DFT results

r²SCAN shifted to the HSE06 gap predicts that Cs2S2O3·H2O (C2/m) has a refractive index at 589 nm (nearly perpendicular to the bc plane) of 1.68, a refractive index at 589 nm (along b) of 1.70 and a refractive index at 589 nm (at 3° from c) of 1.77.
r²SCAN shifted to the HSE06 gap gives BaHgOsO6 (C2) a refractive index at 589 nm (at 21° from c) of 2.33, a refractive index at 589 nm (at 19° from a) of 2.72 and a refractive index at 589 nm (along b) of 2.74.
r²SCAN shifted to the HSE06 gap with spin–orbit coupling gives tetragonal BiOCl a refractive index at 589 nm (across c) of 2.58 and a refractive index at 589 nm (along c) of 2.36. In the lab, it shows a refractive index of 2.15 (bismoclite, at 589 nm, in the basal plane) and a refractive index of 2.15 (at 589 nm, 298 K).
r²SCAN shifted to the HSE06 gap gives the barium lanthanum aluminum oxide BaLaAlO4 (P21/m) a refractive index at 589 nm (along b) of 1.84, a refractive index at 589 nm (at 44° from a) of 1.87 and a refractive index at 589 nm (at 26° from c) of 1.89.
r²SCAN+rVV10 shifted to the HSE06 gap predicts that C11H16O2 (P21) has a refractive index at 589 nm (along b) of 1.63, a refractive index at 589 nm (at 39° from a) of 1.73 and a refractive index at 589 nm (at 28° from c) of 1.77.
r²SCAN+rVV10 shifted to the HSE06 gap predicts that the thallium tin sulfide TlSnS3 (P-1) has a refractive index at 589 nm (at 3° from b) of 2.67, a refractive index at 589 nm (perpendicular to the bc plane) of 2.90 and a refractive index at 589 nm (at 23° from c) of 3.11.
r²SCAN+rVV10 shifted to the HSE06 gap gives the barium strontium arsenide Ba2SrAs4 (Fdd2) a refractive index at 589 nm (along a) of 4.56, a refractive index at 589 nm (along b) of 3.34 and a refractive index at 589 nm (along c) of 3.21.
r²SCAN shifted to the HSE06 gap gives K2ZnCl2F2 (I4/mmm) a refractive index at 589 nm (across c) of 1.59 and a refractive index at 589 nm (along c) of 1.65.
r²SCAN shifted to the HSE06 gap predicts that Ba7H12Cl2 (P-6) has a refractive index at 589 nm (across c) of 1.96 and a refractive index at 589 nm (along c) of 1.93.
r²SCAN shifted to the HSE06 gap with spin–orbit coupling gives orthorhombic BiSbSe3 (Pnma) a refractive index at 589 nm (along a) of 4.45, a refractive index at 589 nm (along b) of 4.88 and a refractive index at 589 nm (along c) of 5.08.
r²SCAN shifted to the HSE06 gap with spin–orbit coupling predicts that RbNaAgBi intermetallic (P21/m) has a refractive index at 589 nm (at 11° from a) of 3.01, a refractive index at 589 nm (along b) of 3.98 and a refractive index at 589 nm (at 26° from c) of 4.65.
r²SCAN+rVV10 shifted to the HSE06 gap predicts that C10H20Cl2N2O2Si2 (P21/c) has a refractive index at 589 nm (at 22° from c) of 1.60, a refractive index at 589 nm (along b) of 1.70 and a refractive index at 589 nm (at 34° from a) of 1.72.
r²SCAN+rVV10 shifted to the HSE06 gap gives the sodium yttrium neptunium sulfide Na2Y2NpS6 (C2/m) a refractive index at 589 nm (perpendicular to the ab plane) of 2.14, a refractive index at 589 nm (along a) of 2.33 and a refractive index at 589 nm (along b) of 2.33.
r²SCAN+U shifted to the HSE06 gap gives AcFeHfO5 (C2/c) a refractive index at 589 nm (at 30° from a) of 1.97, a refractive index at 589 nm (at 52° from c) of 2.03 and a refractive index at 589 nm (along b) of 2.06.
r²SCAN shifted to the HSE06 gap predicts that the thallium aluminum oxide TlAlO2 (R32) has a refractive index at 589 nm (across c) of 2.34 and a refractive index at 589 nm (along c) of 2.24.
r²SCAN+rVV10 shifted to the HSE06 gap gives TlSrSeI (R3m) a refractive index at 589 nm (across c) of 2.41 and a refractive index at 589 nm (along c) of 2.46.
r²SCAN+rVV10 shifted to the HSE06 gap gives AgRhCl4 (C2/m) a refractive index at 589 nm (at 44° from c) of 2.35, a refractive index at 589 nm (along b) of 2.40 and a refractive index at 589 nm (at 31° from a) of 2.60.
r²SCAN shifted to the HSE06 gap gives the yttrium magnesium tin sulfide Y6MgSn2S14 (P3) a refractive index at 589 nm (across c) of 2.66 and a refractive index at 589 nm (along c) of 2.75.
r²SCAN+rVV10 shifted to the HSE06 gap gives the francium rhodium sulfide Fr2Rh3S4 (Fmmm) a refractive index at 589 nm (along a) of 3.49, a refractive index at 589 nm (along b) of 3.44 and a refractive index at 589 nm (along c) of 2.59.
r²SCAN+rVV10 shifted to the HSE06 gap predicts that C8H7CdFO6 (P-1) has a refractive index at 589 nm (at 22° from a) of 1.61, a refractive index at 589 nm (at 37° from b) of 1.83 and a refractive index at 589 nm (at 27° from c) of 1.86.
r²SCAN shifted to the HSE06 gap gives LiAgF2 (C2/m) a refractive index at 589 nm (at 6° from c) of 1.76, a refractive index at 589 nm (nearly perpendicular to the bc plane) of 1.84 and a refractive index at 589 nm (along b) of 1.89.
r²SCAN+rVV10 shifted to the HSE06 gap predicts that C6H5ClIN (P212121) has a refractive index at 589 nm (along a) of 1.74, a refractive index at 589 nm (along b) of 1.94 and a refractive index at 589 nm (along c) of 2.10.
r²SCAN shifted to the HSE06 gap gives CdZn2O3 (Cc) a refractive index at 589 nm (at 28° from c) of 2.29, a refractive index at 589 nm (at 47° from a) of 2.29 and a refractive index at 589 nm (along b) of 2.30.
r²SCAN+U+rVV10 shifted to the HSE06 gap gives the manganese technetium chloride MnTcCl6 (C2) a refractive index at 589 nm (nearly perpendicular to the ab plane) of 2.11, a refractive index at 589 nm (along b) of 2.24 and a refractive index at 589 nm (at 3° from a) of 2.26.
r²SCAN+U+rVV10 shifted to the HSE06 gap gives ordered K0.5Na0.5CoBr4 (P1) a refractive index at 589 nm (at 60° from a) of 2.41, a refractive index at 589 nm (at 30° from c) of 2.50 and a refractive index at 589 nm (at 32° from a) of 2.81.
r²SCAN+rVV10 shifted to the HSE06 gap gives RbLi2SbS4 (I-42m) a refractive index at 589 nm (across c) of 2.20 and a refractive index at 589 nm (along c) of 2.16.
r²SCAN shifted to the HSE06 gap gives KHo(CO3)2 (C2/c) a refractive index at 589 nm (at 25° from c) of 1.56, a refractive index at 589 nm (along b) of 1.69 and a refractive index at 589 nm (at 45° from a) of 1.69.
r²SCAN shifted to the HSE06 gap predicts that Sr2Sb2O7 (Imma) has a refractive index at 589 nm (along a) of 1.90, a refractive index at 589 nm (along b) of 1.89 and a refractive index at 589 nm (along c) of 1.91.
r²SCAN+rVV10 shifted to the HSE06 gap gives the barium arsenide Ba5As4 (Cmce) a refractive index at 589 nm (along a) of 3.65, a refractive index at 589 nm (along b) of 3.50 and a refractive index at 589 nm (along c) of 3.74.
r²SCAN shifted to the HSE06 gap with spin–orbit coupling predicts that SrBi2B4O10 (P-1) has a refractive index at 589 nm (nearly perpendicular to the ac plane) of 1.92, a refractive index at 589 nm (at 37° from a) of 1.98 and a refractive index at 589 nm (at 18° from c) of 2.00.
r²SCAN shifted to the HSE06 gap predicts that Cs2Ce(AsO4)2 (I41/amd) has a refractive index at 589 nm (across c) of 1.88 and a refractive index at 589 nm (along c) of 1.93.
r²SCAN+U+rVV10 shifted to the HSE06 gap predicts that C3H8MnN2O6 (Pna21) has a refractive index at 589 nm (along a) of 1.56, a refractive index at 589 nm (along b) of 1.58 and a refractive index at 589 nm (along c) of 1.55.